First-principles data

PBEsol+DMFT predicts that TaMn2P2 (space group I4/mmm) has an electronic specific-heat coefficient γ of 13.985 mJ/(mol K²).
PBEsol+DMFT gives the (001) surface of IrCo (space group Pnma) (10.3 Å film) an electronic specific-heat coefficient γ of 24.70 mJ/(mol K²).
PBEsol+DMFT gives a (101̄1) slab of Cu₂Ni (space group P3̄m1, no. 164) (10.2 Å film) an electronic specific-heat coefficient γ of 9.534 mJ/(mol K²).
PBEsol+DMFT predicts that CoAgRu (space group P3m1, no. 156) has an electronic specific-heat coefficient γ of 23.430 mJ/(mol K²).
PBEsol+DMFT predicts that the (110) surface of Co3Ga2 (space group P4/mmm) (4.0 Å film) has an electronic specific-heat coefficient γ of 114.00 mJ/(mol K²).
PBEsol+DMFT gives Pd2F5 (space group C2/c) an electronic specific-heat coefficient γ of 34.937 mJ/(mol K²).
PBEsol+DMFT predicts that Co4PtAl5 (space group P4/mmm) has an electronic specific-heat coefficient γ of 8.73 mJ/(mol K²).
PBEsol+DMFT gives Ni₄ZrSb (space group F4̄3m, no. 216) (+2.4% biaxial strain in the (001) plane, other dimensions held) an electronic specific-heat coefficient γ of 46.452 mJ/(mol K²).
PBEsol+DMFT gives InTi₄O₂S (space group P6̄m2, no. 187) an electronic specific-heat coefficient γ of 19.456 mJ/(mol K²).
PBEsol+DMFT predicts that Al₃FeRu₄ (space group P4/mmm, no. 123) (-2.25% uniaxial strain along [001]) has an electronic specific-heat coefficient γ of 22.320 mJ/(mol K²).
PBEsol+DMFT predicts that Cu₈Ru (space group I4/mmm, no. 139) has an electronic specific-heat coefficient γ of 17.487 mJ/(mol K²).
PBEsol+DMFT gives a thin (101)-oriented layer of AlFe₃V₂ (about 11 Å thick ({310} on the underlying cubic axes), with Co for the outermost Fe) an electronic specific-heat coefficient γ of 15.234 mJ/(mol K²).